Within DD-RSH-CAM with spin-orbit coupling, rhombohedral Ga4HgAs4S [R3m] is found to have a calculated E_g^dir − E_g (DD-RSH-CAM) of 0.00 eV.
Within DD-RSH-CAM with spin-orbit coupling, Ga2SnGeS6 [Fdd2] is found to have a calculated E_g^dir − E_g (DD-RSH-CAM) of 0.00 eV.
orthorhombic MoLaN3 [Ama2] was studied in DD-RSH-CAM with spin-orbit coupling, where its calculated E_g^dir − E_g (DD-RSH-CAM) equals 0.38 eV.
Within DD-RSH-CAM with spin-orbit coupling, hexagonal SeO2 [P63/m] is found to have a calculated E_g^dir − E_g (DD-RSH-CAM) of 0.06 eV.
Within DD-RSH-CAM, triclinic AlPO4 [P-1] is found to have a calculated E_g^dir − E_g (DD-RSH-CAM) of 0.00 eV.
rutile SnO2 [P42/mnm] was studied in DD-RSH-CAM with spin-orbit coupling, where its calculated E_g^dir − E_g (DD-RSH-CAM) equals 0.00 eV.
monoclinic AlScLa2O6 [P21/c] was studied in DD-RSH-CAM with spin-orbit coupling, where its calculated E_g^dir − E_g (DD-RSH-CAM) equals 0.00 eV.